Computed values

crystal  case  functional  remark  result
Bi(0001) on BN(110) (zinc blende structure)  -  r2SCAN+rVV10 with HSE06 band edges  -  ΦBn 1.88 eV
P63/mmc Os(0001) on C2/c SrSiO3(10-1)  -  r2SCAN+rVV10 with HSE06 band edges  this method failed a lab check: a barrier's change between two metals on one substrate  ΦBn 2.67 eV; ΦBp 3.79 eV
VPt/GaAs (100) interface  -  r2SCAN with HSE06 band edges  this method failed its lab check  ΦBn 0.73 eV; ΦBp 0.49 eV
P in place of Ge or Si at the interface of NiSi0.5Ge0.5(10-1) on Si0.5Ge0.5(111)  1.88×10¹⁴ per cm²  HSE  an idealized interface; the same calculation in r2SCAN failed its lab check  n-type Schottky barrier height 0.54 eV; barrier height for hole injection from the contact 0.38 eV
TaS2 (0001) on Ta3I7 (001)  -  r2SCAN+rVV10 with HSE06 band edges  this method failed a lab check: a barrier's change between two metals on one substrate  ΦBn 1.05 eV; ΦBp 0.191 eV
HfH2/4H-SiC (000-1) interface  -  r2SCAN with HSE06 band edges  this method failed its lab check  ΦBn 1.68 eV; ΦBp 1.46 eV
P4/mmm FePt(100) on P63/mmc BN(0001)  -  r2SCAN+rVV10 with HSE06 band edges  this method failed a lab check: a barrier's change between two metals on one substrate  ΦBn 2.18 eV; ΦBp 3.34 eV
Pd (100) on LaSF (001)  -  r2SCAN+rVV10 with HSE06 band edges  this method failed a lab check: a barrier's change between two metals on one substrate  ΦBn -0.00942 eV; ΦBp 2.36 eV